With PBEsol, we obtain for Sc<sub>3</sub>In<sub>2</sub>N<sub>5</sub> [I4/mmm] a lowest optical phonon frequency at Γ (imaginary shown as negative) of 94.27 cm-1, an isotropically averaged linear thermal expansion coefficient (TEC) at 300 K of 9.199 ppm/°C, a heat-capacity-weighted average of the mode Grüneisen parameters at 300 K of 1.924, a C<sub>p</sub>(300 K) of 203.9 J/(mol K) and an entropy at 298.15 K of 201.9 J/(mol K).

With r²SCAN, we obtain for Ca4In3Ge4 [C2/m] a formation energy relative to the convex hull of 24 meV atom⁻¹, an E<sub>coh</sub> per atom of 3.41 eV/atom, a DOS at the Fermi level of 0.26 per eV per atom, a γ<sub>band</sub> of 6.8 mJ/(mol K²) and a crystal density of 4.92 g cm⁻³.

With r²SCAN, we obtain for Ag<sub>3</sub>Cu<sub>2</sub>Se<sub>4</sub> [P-1] a formation energy relative to the convex hull of 84 meV atom⁻¹, an E<sub>coh</sub> per atom of 3.02 eV/atom, a DOS at the Fermi level of 0.59 per eV per atom, a γ<sub>band</sub> of 12.51 mJ/(mol K²) and a crystal density of 6.47 g cm⁻³.

Calculations on 1T-vanadium diselenide (VSe2) (shear strain of +4.5% between the [1-100] and [11-20] directions) with PBEsol+DMFT yield an electronic specific heat coefficient of 12.330 mJ/(mol K²).

Calculations on Ag6InO8Cl [Fm-3m] with r²SCAN yield a formation energy relative to the convex hull of 2 meV atom⁻¹, an E<sub>coh</sub> per atom of 3.20 eV/atom, a DOS at the Fermi level of 0.50 per eV per atom, a γ<sub>band</sub> of 18.9 mJ/(mol K²) and a crystal density of 6.50 g cm⁻³.

With r²SCAN, we obtain for PbAs<sub>2</sub>O<sub>6</sub> [P-31m] a constant-volume heat capacity (Cv, 50 K) of 30.6 J/(mol K), a constant-volume heat capacity (Cv, 100 K) of 62.1 J/(mol K), a constant-volume heat capacity (Cv, 200 K) of 120.6 J/(mol K), a constant-volume heat capacity (Cv, 298 K) of 160.2 J/(mol K), a constant-volume heat capacity (Cv, 600 K) of 203.4 J/(mol K) and a constant-volume heat capacity (Cv, 1000 K) of 216.9 J/(mol K).

With r²SCAN, we obtain for Ca<sub>2</sub>Zn<sub>3</sub>InAl<sub>4</sub> [P-4m2] a formation energy relative to the convex hull of 46 meV atom⁻¹, an E<sub>coh</sub> per atom of 2.83 eV/atom, a DOS at the Fermi level of 0.28 per eV per atom, a γ<sub>band</sub> of 6.6 mJ/(mol K²) and a crystal density of 4.10 g cm⁻³.

With r²SCAN, we obtain for YGaAl [C2/m] a formation energy relative to the convex hull of 34 meV atom⁻¹, an E<sub>coh</sub> per atom of 4.16 eV/atom, a DOS at the Fermi level of 0.50 per eV per atom, a γ<sub>band</sub> of 3.57 mJ/(mol K²) and a crystal density of 5.01 g cm⁻³.